First-principles data

We ran HISS on Sc3SiTe2 (C2/m) and found that its cell volume V is 283.6 Å³ and its number of formula units Z is 2.

We ran r²SCAN on La$_2$NBrCl$_2$ (C2/m) and found that its cell volume V (24 atoms) is 611.3 Å³.

When Ta$_3$Ge$_4$Si$_2$ (C222) is calculated with SevenNet-l3i5 (machine-learned potential), the cell volume V (Z = 2) is 286.4 Å³.

When Hf4CN3 (R-3m) is calculated with PBEsol, the cell volume V (hexagonal axes, Z = 3) is 279.1 Å³ and the volume per atom is 11.63 Å³.

When Gd$_2$Zn$_2$Cu (C2/m) is calculated with PET-OMat-S (machine-learned potential), the cell volume V is 431.6 Å³ and the number of formula units Z is 4.

When MnZn$_4$Se$_5$ (R3m) is calculated with PBE, the cell volume V (hexagonal axes, 30 atoms) is 719.5 Å³ and the volume per atom is 23.98 Å³.

We ran r²SCAN on NiRu2Ga3 (Cmmm) and found that its cell volume V is 156.4 Å³ and its number of atoms in the cell is 12.

We ran optB88-vdW on SO$_2$ (P4$_2$/mbc) and found that its cell volume V is 333.4 Å³ and its number of atoms in the cell is 24.

We ran PET-OMAD-S (machine-learned potential) on GeSi3O8 (P2/m) and found that its cell volume V is 98.86 Å³ and its number of formula units Z is 1.

We ran BEEF-vdW on orthorhombic EuF$_3$ and found that its cell volume V (Z = 4) is 230.9 Å³.

When AuNbF$_6$ (Fm$\bar{3}$m) is calculated with LAK, the cell volume V is 684.0 Å³ and the number of formula units Z is 4.

We ran r²SCAN on ScV$_2$B$_6$ (P6/mmm) and found that its cell volume V (18 atoms) is 151.4 Å³ and its volume per atom is 8.412 Å³.

We ran r²SCAN on Ta$_4$NbGa$_3$ (I4/mmm) and found that its cell volume V (Z = 2) is 268.6 Å³ and its volume per atom is 16.78 Å³.

When CoSbO$_3$ (P2$_1$/c) is calculated with r²SCAN+U+rVV10, the cell volume V (Z = 8) is 490.4 Å³.

When Mn$_3$P (Cmcm) is calculated with PBEsol (remark: not the ground state), the cell volume V (Z = 4) is 175.2 Å³.

When B2 NiGa is calculated with HSE06+D3, the cell volume V is 22.92 Å³, the number of formula units Z is 1 and the volume per atom is 11.46 Å³.